We ran PBEsol+DMFT on rhombohedral Ta$_2$W$_3$Mo$_2$ [No. 166] ((0001)-plane biaxial strain: -2%) and found that its γ$_{el}$ is 6.153 mJ/(mol K²).

We ran PBEsol+DMFT on orthorhombic La$_2$CoIr$_5$Rh$_4$ [No. 71] and found that its γ$_{el}$ is 48.85 mJ/(mol K²).

We ran r²SCAN on rhombohedral SrIr$_{12}$B$_6$ [No. 166] and found that its energy above hull (E$_{hull}$) is 45 meV atom⁻¹, its atomization energy per atom is 6.82 eV atom⁻¹, its DOS(E$_F$) is 0.68 per eV per atom, its unenhanced Sommerfeld coefficient γ is 30.2 mJ/(mol K²), its density ρ is 16.51 g/cc and its formation enthalpy with spin-orbit coupling is -0.257 eV atom⁻¹.

When tetragonal palladous oxide (PdO) [No. 131] is calculated with r²SCAN, the average linear thermal expansion coefficient at 300 K is 5.100 10⁻⁶/K, the Grüneisen parameter at 300 K is 1.045, the isobaric heat capacity at 300 K is 38.48 J/(mol K) and the S_298.15 is 40.60 J/(mol K). Experimentally, PdO (P42/mmc) has a linear thermal expansion coefficient of 6.7 10⁻⁶/K (tetragonal, along a, 293 to 1023 K), a heat capacity of 31.4 J/(mol K) (298 K) and a standard entropy of 38.9 J/(mol K) (298.15 K).

When cubic Ba$_4$Bi$_3$FeO$_{12}$ [No. 229] is calculated with r²SCAN+U, the energy above hull (E$_{hull}$) is 31 meV atom⁻¹, the DOS(E$_F$) is 0.11 per eV per atom, the unenhanced Sommerfeld coefficient γ is 5.2 mJ/(mol K²), the density ρ is 7.67 g/cc and the formation enthalpy with spin-orbit coupling is -2.027 eV atom⁻¹.

When tetragonal Ca$_2$NiZn$_3$Ga$_4$ [No. 115] is calculated with r²SCAN, the energy above hull (E$_{hull}$) is 69 meV atom⁻¹, the atomization energy per atom is 2.84 eV atom⁻¹, the DOS(E$_F$) is 0.41 per eV per atom, the unenhanced Sommerfeld coefficient γ is 9.7 mJ/(mol K²) and the density ρ is 5.60 g/cc.

When tetragonal PbHgO [No. 129] is calculated with r²SCAN+rVV10, the energy above hull (E$_{hull}$) is 30 meV atom⁻¹, the atomization energy per atom is 3.05 eV atom⁻¹, the DOS(E$_F$) is 0.05 per eV per atom, the unenhanced Sommerfeld coefficient γ is 0.33 mJ/(mol K²), the density ρ is 10.32 g/cc and the formation enthalpy with spin-orbit coupling is -0.719 eV atom⁻¹.

When tetragonal La$_5$In$_3$ [No. 140] is calculated with r²SCAN, the energy above hull (E$_{hull}$) is 0.0 meV atom⁻¹, the atomization energy per atom is 3.90 eV atom⁻¹, the DOS(E$_F$) is 0.79 per eV per atom, the unenhanced Sommerfeld coefficient γ is 14.88 mJ/(mol K²) and the density ρ is 6.50 g/cc.

When CdIn2SiAs4 [I-42m] is calculated with r²SCAN+rVV10, the vibrational entropy at 50 K is 44.0 J/(mol K), the vibrational entropy at 100 K is 110.4 J/(mol K), the vibrational entropy at 200 K is 214.4 J/(mol K), the vibrational entropy at 298 K is 285.6 J/(mol K), the vibrational entropy at 600 K is 420.0 J/(mol K) and the vibrational entropy at 1000 K is 520.8 J/(mol K).

We ran PBEsol+DMFT on TiIrSi [Pnma] (at 15 GPa) and found that its γ$_{el}$ is 6.423 mJ/(mol K²).

We ran r²SCAN on cubic Y$_3$Rh$_8$Sb$_4$ [No. 225] and found that its energy above hull (E$_{hull}$) is 0.0 meV atom⁻¹, its atomization energy per atom is 5.19 eV atom⁻¹, its DOS(E$_F$) is 0.60 per eV per atom, its unenhanced Sommerfeld coefficient γ is 21.1 mJ/(mol K²), its density ρ is 9.70 g/cc and its formation enthalpy with spin-orbit coupling is -0.778 eV atom⁻¹.

When tetragonal Ta$_5$W$_4$Au [No. 123] is calculated with r²SCAN, the energy above hull (E$_{hull}$) is 61 meV atom⁻¹, the atomization energy per atom is 7.57 eV atom⁻¹, the DOS(E$_F$) is 0.87 per eV per atom, the unenhanced Sommerfeld coefficient γ is 20.5 mJ/(mol K²), the density ρ is 17.9 g/cc and the formation enthalpy with spin-orbit coupling is -0.073 eV atom⁻¹.

We ran r²SCAN on hexagonal ScAgSn [No. 189] and found that its energy above hull (E$_{hull}$) is 8 meV atom⁻¹, its atomization energy per atom is 3.88 eV atom⁻¹, its DOS(E$_F$) is 0.18 per eV per atom, its unenhanced Sommerfeld coefficient γ is 1.29 mJ/(mol K²), its density ρ is 7.05 g/cc and its formation enthalpy with spin-orbit coupling is -0.493 eV atom⁻¹.

When amorphous SiCN:H (64 at.% Si, 20 at.% C, 8 at.% N and 8 at.% H, density 2.433 g/cm³) is calculated with r²SCAN+rVV10 (remark: a learned potential made the glass), the phonon entropy at 300 K is 1.67 k_B per atom and the zero point energy E$_{ZP}$ is 93.8 meV atom⁻¹.

We ran r²SCAN on monoclinic Sc$_2$Pd$_2$Ga$_3$Ge [No. 8] and found that its energy above hull (E$_{hull}$) is 15 meV atom⁻¹, its atomization energy per atom is 4.36 eV atom⁻¹, its DOS(E$_F$) is 0.26 per eV per atom, its unenhanced Sommerfeld coefficient γ is 4.88 mJ/(mol K²) and its density ρ is 7.24 g/cc.

We ran r²SCAN on tetragonal Fe$_5$Zn$_4$ [No. 139] and found that its energy above hull (E$_{hull}$) is 34 meV atom⁻¹, its atomization energy per atom is 3.23 eV atom⁻¹, its DOS(E$_F$) is 0.55 per eV per atom, its unenhanced Sommerfeld coefficient γ is 11.79 mJ/(mol K²) and its density ρ is 7.97 g/cc.